DFT results

Co₄Ca₇Na₅N₁₂ (Pm, no. 6)
functional: r2SCAN
remark: the magnetic order is undecided
magnetic moment: 1.00 μB/formula unit

CaTiAs2 (P4/nmm)
functional: r2SCAN
magnetic moment: 0.00 μB/formula unit

Mn2Sb (P4/nmm)
functional: r2SCAN
remark: not the ground state
magnetic moment: 6.56 μB/formula unit

Bi₂NiTi₅ (I4/mcm, no. 140)
functional: LDA
magnetic moment: 0.00 μB/formula unit

LaAg2GaS4 (I222)
functional: HSE06
magnetic moment: 0.00 μB/formula unit

HfBa₂O₄ (I4/mmm, no. 139)
functional: r²SCANh
magnetic moment: 0.00 μB/formula unit

Co₆Ir₃MoNb₂ (Pmmm, no. 47)
functional: r2SCAN
remark: doubtful: the cells may be in different spin or electronic states, so their differences needn't come from the stated change; another spin order may be lower
magnetic moment: 3.35 μB/formula unit

PdFeBaP₂ (F222, no. 22)
functional: HSE06
magnetic moment: 0.00 μB/formula unit

AuFeY₂ (P4/mmm, no. 123)
functional: HSE06
remark: doubtful; other calculations of this phase find no net moment
magnetic moment: 2.14 μB/formula unit

GaMn₃C (Pm3̄m, no. 221)
functional: r2SCAN
magnetic moment: 0.00 μB/formula unit

NaCuMn2O6 (R3)
functional: r²SCAN+U
remark: the magnetic order is undecided
magnetic moment: 4.0 μB/formula unit

CoFe₃LaB₄ (Pc, no. 7)
functional: r2SCAN
magnetic moment: 0.00 μB/formula unit

LuCu₄Rh₃S₈O₃₂ (C2/m, no. 12)
functional: HSE06
magnetic moment: 0.00 μB/formula unit

Cs2PuO2Cl4 (C2/m)
functional: HSEsol
magnetic moment: 2.00 μB/formula unit

Zn2TeSe (R3m)
functional: r2SCAN
magnetic moment: 0.00 μB/formula unit

V₂ZrO₆ (C2/m, no. 12)
functional: r²SCAN+U
magnetic moment: 0.00 μB/formula unit